Crystal	Space group	Case	Theory	Remark	Result
monoclinic Ag1 Mo1 O6 P1	P21/c, #14	V_O center, site 4e at 0.04 0.16 0.76	r2SCAN with HSE06 band edges	-	(+2/+1) charge transition level above the VBM 1.78 eV; (+2/+1) charge transition level below the CBM 1.57 eV
Zn3Mo2O9	P21/m	Cr on Zn's site, site 2a at 0 0 0	r2SCAN with HSE06 band edges	further charges may be stable	(+2/+1) charge transition level above the VBM 0.62 eV; (+2/+1) charge transition level below the CBM 3.87 eV; (+1/0) charge transition level above the VBM 3.44 eV; (+1/0) charge transition level below the CBM 1.05 eV
PtO2N2	R-3m	O vacancy	r2SCAN+rVV10 with HSE06 band edges	-	(0/−1) charge transition level above the VBM 2.33 eV; (0/−1) charge transition level below the CBM 1.02 eV; (−1/−2) charge transition level above the VBM 3.31 eV; (−1/−2) charge transition level below the CBM 0.04 eV
rhombohedral La2 Mg1 Ni1 O6	R-3, #148	V_Ni center	DFT-HSE06	further charges may be stable	(+2/0) charge transition level above the VBM 0.56 eV; (+2/0) charge transition level below the CBM 2.11 eV; (0/−2) charge transition level above the VBM 1.43 eV; (0/−2) charge transition level below the CBM 1.25 eV; (−2/−4) charge transition level above the VBM 1.62 eV; (−2/−4) charge transition level below the CBM 1.05 eV
α-Al2O3	R-3c, #167	Cl_O center	DFT-r2SCAN	the host may rearrange around Cl_O(-1)	(+1/−1) charge transition level above the VBM 7.09 eV